compound & space group & functional & result \\
\hline
BaTi8S16 & P-3m1 & r2SCAN+rVV10 & cell volume (Z = 1) 541.2 Å³ \\
ClBr & No. 14 & HSE06+D3 & conventional cell volume 290.3 Å³; number of atoms in the cell 8; volume per atom 36.29 Å³ \\
ScHfN & No. 187 & DFT-PBEsol & unit-cell volume 90.38 Å³; number of formula units Z 2 \\
Ru$_2$GeGa & No. 123 & DFT (LDA) & volume of the conventional unit cell 52.95 Å³; number of formula units Z 1 \\
ordered Hf$_{0.5}$Ti$_{0.5}$O$_2$ & No. 7 & DFT-PBE & unit cell volume 131.7 Å³; number of atoms in the cell 12 \\
HfZrC$_2$ & No. 160 & DFT-PBE & cell volume V (hexagonal axes) 195.0 Å³; number of formula units Z 3 \\
Y3Sc2In3 & P63/mcm & DFT-r2SCAN & cell volume 429.3 Å³; number of formula units Z 2 \\
InB$_5$N$_6$ & No. 189 & rev-vdW-DF2 & volume of the unit cell 120.6 Å³; number of atoms in the cell 12 \\
La2MoFeSn2 & P-4m2 & DFT-PBE & volume of the unit cell 153.7 Å³; number of formula units Z 1; volume per atom 25.61 Å³ \\
Nb$_4$ReOs$_3$ & No. 229 & PBE0 & unit-cell volume 253.4 Å³; number of atoms in the cell 16; volume per atom 15.84 Å³ \\
ScAgLi$_2$ & No. 225 & DFT (LDA) & cell volume (16 atoms) 252.5 Å³ \\
Cs$_2$ThAu$_2$Se$_4$ & No. 12 & DFT-PBEsol & unit cell volume 572.7 Å³; number of formula units Z 2 \\
CoCu & No. 187 & DFT-PBE & cell volume 23.00 Å³; number of formula units Z 1 \\
Li5Ni3Ti2O10 & P-1 & r2SCAN+U & cell volume 176.2 Å³; number of atoms in the cell 20 \\
CdGePAs & Cc & DFT-r2SCAN & unit-cell volume 381.2 Å³; number of atoms in the cell 16 \\
MoRu & No. 166 & DFT-r2SCAN & conventional cell volume (hexagonal axes, 6 atoms) 87.85 Å³ \\
LaTeCl & No. 59 & SevenNet-0+D3(BJ) (machine-learned potential) & unit cell volume (6 atoms) 210.3 Å³ \\
GdAu$_3$O$_6$ & No. 147 & PBE0 & unit cell volume (30 atoms) 408.3 Å³ \\
Pb2SiGe3 & P3m1 & r2SCAN+rVV10 & volume of the conventional unit cell (6 atoms) 166.5 Å³ \\
SrLaMnTaO$_6$ & No. 7 & r2SCAN+U & cell volume (20 atoms) 265.4 Å³ \\
Ti$_6$Ni$_7$Al$_8$Si$_8$ & No. 225 & DFT-r2SCAN & unit cell volume 1527 Å³; number of atoms in the cell 116 \\
Mg2SSe & R-3m & PBEsol+D3(BJ) & unit cell volume (hexagonal axes) 221.1 Å³; number of atoms in the cell 12 \\
CdHg$_4$Te$_5$ & No. 160 & HISS & unit cell volume (hexagonal axes) 1038 Å³; number of formula units Z 3 \\
InAlPSb & R3m & HISS & unit cell volume (hexagonal axes) 647.5 Å³; number of formula units Z 6; volume per atom 26.98 Å³ \\
Cs$_3$PaO$_4$ & No. 119 & DFT-r2SCAN & cell volume V (Z = 2) 384.6 Å³ \\
GaAl$_2$P$_2$As & No. 119 & r2SCAN+D3(BJ) & unit cell volume (Z = 2) 252.8 Å³ \\
Ti$_4$AuGeC$_2$ & No. 187 & DFT-r2SCAN & conventional cell volume 108.6 Å³; number of formula units Z 1 \\
Nb$_2$IrPt$_5$ & No. 139 & DFT-r2SCAN & volume of the unit cell (16 atoms) 248.5 Å³; volume per atom 15.53 Å³ \\
KVO$_3$·H$_2$O & No. 11 & DFT-r2SCAN & unit-cell volume 205.9 Å³; number of formula units Z 2 \\
WCuAl & Imma & MACE-MPA-0 (machine-learned potential) & cell volume V 162.9 Å³; number of atoms in the cell 12; volume per atom 13.57 Å³ \\
InAlO$_3$ & No. 11 & DFT-HSE06 & unit-cell volume (Z = 2) 124.4 Å³ \\
Y$_2$W$_2$O$_9$ & No. 14 & DFT-r2SCAN & cell volume V (52 atoms) 629.7 Å³ \\